Simulation summary

Electrons in In2SbP in I-42d was studied in r2SCAN + spin-orbit coupling (remark: The undoped crystal's own electrons and holes change the coefficient by 10 μV/K or more up to 10¹⁸ per cm³ at 900 K, and the second set's often at heavier doping and lower temperature too. Those values hang on the gap, and on giving electrons and holes the same relaxation time. r2SCAN usually makes a gap too narrow. HSE06 gives these bands a gap of 0.69 eV), where its thermopower at 900 K for a doping level of 1e+18 cm⁻³ equals -206 μV/K and its thermopower at 900 K for a doping level of 1e+19 cm⁻³ equals -119 μV/K. Within HSE06 + spin-orbit coupling, conduction electrons in orthorhombic Li<sub>5</sub>N<sub>4</sub>Re in No. 59 is found to have a thermopower at 900 K for a doping level of 1e+18 cm⁻³ of -747 μV/K, a thermopower at 900 K for a doping level of 1e+19 cm⁻³ of -549 μV/K, a thermopower at 900 K for a doping level of 1e+20 cm⁻³ of -353 μV/K and a thermopower at 900 K for a doping level of 1e+21 cm⁻³ of -173 μV/K. Within HSE06 + spin-orbit coupling, holes in double perovskite NbO<sub>6</sub>ScSr<sub>2</sub> in No. 14 is found to have a thermopower at 900 K for a doping level of 1e+18 cm⁻³ of 882 μV/K, a thermopower at 900 K for a doping level of 1e+19 cm⁻³ of 683 μV/K, a thermopower at 900 K for a doping level of 1e+20 cm⁻³ of 485 μV/K and a thermopower at 900 K for a doping level of 1e+21 cm⁻³ of 286 μV/K. Within r2SCAN + spin-orbit coupling, conduction electrons in tetragonal AgCaFSe in No. 129 is found to have a thermopower at 900 K for a doping level of 1e+18 cm⁻³ of -493 μV/K, a thermopower at 900 K for a doping level of 1e+19 cm⁻³ of -298 μV/K and a thermopower at 900 K for a doping level of 1e+20 cm⁻³ of -128 μV/K. Within HSE06 + spin-orbit coupling, holes in Sb2AsS2 in C2/m is found to have a thermopower at 900 K for a doping level of 1e+18 cm⁻³ of 129 μV/K, a thermopower at 900 K for a doping level of 1e+19 cm⁻³ of 302 μV/K and a thermopower at 900 K for a doping level of 1e+20 cm⁻³ of 148 μV/K. Within HSE06 + spin-orbit coupling, holes in RbAlF4 in P4/mbm is found to have a thermopower at 900 K for a doping level of 1e+18 cm⁻³ of 892 μV/K, a thermopower at 900 K for a doping level of 1e+19 cm⁻³ of 694 μV/K, a thermopower at 900 K for a doping level of 1e+20 cm⁻³ of 496 μV/K and a thermopower at 900 K for a doping level of 1e+21 cm⁻³ of 297 μV/K. Within HSE06 + spin-orbit coupling, electrons in CuAlOSe in P4/nmm is found to have a thermopower at 900 K for a doping level of 1e+18 cm⁻³ of 64 μV/K, a thermopower at 900 K for a doping level of 1e+19 cm⁻³ of 63 μV/K, a thermopower at 900 K for a doping level of 1e+20 cm⁻³ of 53 μV/K and a thermopower at 900 K for a doping level of 1e+21 cm⁻³ of -44 μV/K. Within r2SCAN + spin-orbit coupling, holes in orthorhombic Ba<sub>2</sub>InS<sub>5</sub>Sc in No. 36 is found to have a thermopower at 900 K for a doping level of 1e+18 cm⁻³ of 759 μV/K, a thermopower at 900 K for a doping level of 1e+19 cm⁻³ of 560 μV/K, a thermopower at 900 K for a doping level of 1e+20 cm⁻³ of 364 μV/K and a thermopower at 900 K for a doping level of 1e+21 cm⁻³ of 182 μV/K. Holes in MgS in R3m was studied in HSE06 + spin-orbit coupling, where its thermopower at 900 K for a doping level of 1e+18 cm⁻³ equals 816 μV/K, its thermopower at 900 K for a doping level of 1e+19 cm⁻³ equals 617 μV/K, its thermopower at 900 K for a doping level of 1e+20 cm⁻³ equals 420 μV/K and its thermopower at 900 K for a doping level of 1e+21 cm⁻³ equals 234 μV/K. Conduction electrons in cubic In<sub>2</sub>MgS<sub>4</sub> in No. 227 was studied in HSE06 + spin-orbit coupling, where its thermopower at 900 K for a doping level of 1e+18 cm⁻³ equals -616 μV/K, its thermopower at 900 K for a doping level of 1e+19 cm⁻³ equals -418 μV/K, its thermopower at 900 K for a doping level of 1e+20 cm⁻³ equals -227 μV/K and its thermopower at 900 K for a doping level of 1e+21 cm⁻³ equals -80 μV/K. Within r2SCAN + spin-orbit coupling, holes in tetragonal CdMgTe<sub>2</sub> in No. 115 is found to have a thermopower at 900 K for a doping level of 1e+18 cm⁻³ of 670 μV/K, a thermopower at 900 K for a doping level of 1e+19 cm⁻³ of 472 μV/K, a thermopower at 900 K for a doping level of 1e+20 cm⁻³ of 279 μV/K and a thermopower at 900 K for a doping level of 1e+21 cm⁻³ of 119 μV/K. Within r2SCAN + spin-orbit coupling, conduction electrons in β-HfIN (remark: The undoped crystal's own electrons and holes change the coefficient by 10 μV/K or more up to 10¹⁹ per cm³ at 900 K, and the second set's often at heavier doping and lower temperature too. Those values hang on the gap, and on giving electrons and holes the same relaxation time. r2SCAN usually makes a gap too narrow. HSE06 gives these bands a gap of 1.32 eV) is found to have a thermopower at 900 K for a doping level of 1e+18 cm⁻³ of -244 μV/K, a thermopower at 900 K for a doping level of 1e+19 cm⁻³ of -475 μV/K, a thermopower at 900 K for a doping level of 1e+20 cm⁻³ of -289 μV/K and a thermopower at 900 K for a doping level of 1e+21 cm⁻³ of -97 μV/K. Holes in triclinic Ba<sub>2</sub>GaHO<sub>14</sub>P<sub>4</sub> in No. 2 was studied in r2SCAN + spin-orbit coupling, where its thermopower at 900 K for a doping level of 1e+18 cm⁻³ equals 808 μV/K, its thermopower at 900 K for a doping level of 1e+19 cm⁻³ equals 610 μV/K, its thermopower at 900 K for a doping level of 1e+20 cm⁻³ equals 412 μV/K and its thermopower at 900 K for a doping level of 1e+21 cm⁻³ equals 213 μV/K. Conduction electrons in monoclinic CaO<sub>12</sub>Sr<sub>3</sub>Ti<sub>4</sub> in No. 5 was studied in r2SCAN + spin-orbit coupling, where its thermopower at 900 K for a doping level of 1e+18 cm⁻³ equals -768 μV/K, its thermopower at 900 K for a doping level of 1e+19 cm⁻³ equals -570 μV/K, its thermopower at 900 K for a doping level of 1e+20 cm⁻³ equals -373 μV/K and its thermopower at 900 K for a doping level of 1e+21 cm⁻³ equals -181 μV/K. Holes in monoclinic C<sub>3</sub>N<sub>6</sub>Y<sub>2</sub> in No. 12 was studied in r2SCAN + spin-orbit coupling, where its thermopower at 900 K for a doping level of 1e+18 cm⁻³ equals 762 μV/K, its thermopower at 900 K for a doping level of 1e+19 cm⁻³ equals 564 μV/K, its thermopower at 900 K for a doping level of 1e+20 cm⁻³ equals 366 μV/K and its thermopower at 900 K for a doping level of 1e+21 cm⁻³ equals 177 μV/K. Within r2SCAN + spin-orbit coupling, holes in rhombohedral ErS<sub>2</sub>Tl in No. 166 is found to have a thermopower at 900 K for a doping level of 1e+18 cm⁻³ of 527 μV/K, a thermopower at 900 K for a doping level of 1e+19 cm⁻³ of 331 μV/K and a thermopower at 900 K for a doping level of 1e+20 cm⁻³ of 154 μV/K.